Simulation summary

With r2SCAN+rVV10, we obtain for SrAg₂BiSb [#129] an average volume per atom of 26.8 Å^3/atom.